* Fe2Zr2GeSiC (Cm): DFT (r2SCAN) V/N 14.3 Å^3/atom
* RhBa4AsBrCl (P2/m): EV93 (remark: doubtful) hole effective mass mh* harmonically averaged over directions 1.283 m₀
* MnRhP (P-62m): DFT (r2SCAN) single-crystal elastic constant C13 110.5 GPa, single-crystal elastic constant C33 230.6 GPa, single-crystal elastic constant C44 83.07 GPa, maximum spin magnetic moment on a single atom 3.634 μB, Poisson's ratio (Voigt–Reuss–Hill average) 0.301, polycrystalline longitudinal sound velocity 5.841 km s⁻¹
* HfZrO4 (P4/nbm): DFT (r2SCAN) (remark: has imaginary modes) ε_inf 4.96, index of refraction 2.23, birefringence 0.047, reflectivity below the band gap 0.145, electronic part of the polarisability (αel) 9.01 Å³ per formula unit, highest polar longitudinal optical phonon frequency 722 1/cm
* C15 Fe2Hf: DFT (r2SCAN) computed Eg (with SOC) 0.00 eV
* HgCd2S2Te (P3m1): hybrid DFT (HSE06) (remark: doubtful: the gap is so narrow that the bands may be inverted) hole effective mass mh* harmonically averaged over directions 0.161 m₀
* In2Pd2Co2TiHf (P4mm), (1,1) superlattice: DFT-PBEsol magnetic moment per atom 0.14 Bohr magnetons per atom
* Bi2TeO6 (Cmce): DFT (r2SCAN) effective mass of holes in the b direction 1.5 m₀, mh* along c 4.7 m₀, mh* along a 5.5 m₀
* Al3PSb2 (I-4m2), -1% biaxial strain parallel to (110): hybrid DFT (HSE06) computed E_gap 1.44 eV
* NbV2C2 (R-3m), (01-15) surface: DFT (r2SCAN) WF 4.14 eV
* Ga4Zn2Ba3 (Cmmm), spin-orbit: if heavy: DFT (r2SCAN) Allen-Dynes logarithmic average frequency ωln (r2SCAN, any SOC correction included) 10.0 meV, clean-limit λL (r2SCAN, SOC-corrected where applicable) 77 nm, r2SCAN superconducting coherence length in the clean limit, including any spin-orbit correction 186 nm, superconducting gap variation across the Fermi surface (r2SCAN, SOC-corrected where applicable) 67 %, λep⟨(ħω)²⟩ in r²SCAN, including any correction for spin–orbit coupling 92 meV²
* Zr4CoPd (P4/mcc): DFT (r2SCAN) ε′(633 nm) -7.3, imaginary relative permittivity (2nk) at 633 nm 22